crystal & space group & functional & unit-cell volume (hexagonal axes) [Å³] & number of atoms in the cell & volume per atom [Å³] \\
\hline
rhombohedral Ti3AlN4 & R-3m & DFT (PBEsol) & 217.9 & 24 & 9.081 \\